r2SCAN+rVV10 predicts that CuGeSe3 [P2_1/m, No. 11] has an EF-referenced center of mass of the occupied Se 4p partial DOS of -3.33 eV.
r2SCAN shifted to the HSE06 gap predicts that Sm2H4S [R-3m, No. 166] (remark: 4f levels left out) has a calculated blueshift of the absorption onset from the bandgap of 0.18 eV, an absorption threshold for vertical transitions at α = 10 μm⁻¹ of 3.01 eV, a direct absorption coefficient at 589 nm of 5.6 per μm and an ideal solar cell efficiency for a 0.5 μm thick absorber with direct absorption only of 18.6 %.
r2SCAN predicts that AuF4 [Fdd2] has a vibrational free energy at 50 K of 50 meV atom⁻¹, a vibrational free energy at 100 K of 46 meV atom⁻¹, a vibrational free energy at 200 K of 30 meV atom⁻¹, a vibrational free energy at 298 K of 6 meV atom⁻¹, a vibrational free energy at 600 K of -109 meV atom⁻¹ and a vibrational free energy at 1000 K of -318 meV atom⁻¹.
r2SCAN+rVV10 predicts that KLiSrBr4 [P2_1/m, No. 11] has an energy spacing of the two uppermost valence bands of 0.03 eV.
r2SCAN gives Ba2CaPd4In3 [P-4m2] an intraband plasma frequency of 3.67 eV, an rms band velocity at the Fermi level of 4.63 ×10⁵ m/s, a product of resistivity and mean free path of 18.1 ×10⁻¹⁶ Ω m², a smallest intraband plasma frequency of 3.33 eV, a maximum plasma frequency of 3.83 eV and an electrical resistivity times electron mean free path (ρ·λ) for transport along the best axis of 16.7 ×10⁻¹⁶ Ω m².
r2SCAN gives Cu6TiNbSe8 [P-42m, No. 111] (remark: metallic, and in good metals electrons carry most of the heat) a Pugh's ratio B/G of 1.78, a longitudinal sound velocity of 3.38 km s⁻¹, a speed of sound (transverse waves) of 1.91 km s⁻¹, an average sound speed v_avg of 2.13 km s⁻¹, a Debye temperature of 224 K and an amorphous limit of the lattice thermal conductivity of 0.50 W/m·K.
r2SCAN predicts that TaVSi2SbP [P4mm, No. 99] has a lattice parameter a of 3.475 Å, a unit-cell parameter c of 7.848 Å, a mass density of 7.721 g cm⁻³, a nearest-neighbor distance averaged over all atoms of 2.571 Å, an avg. distance from Sb to its 4 NNs of 2.760 Å and an avg. distance from P to its 4 NNs of 2.624 Å.
r2SCAN predicts that Mg2CuZn2 [Cmc2_1, No. 36] has a maximum ρλ over the transport axes of 30.1 ×10⁻¹⁶ Ω m².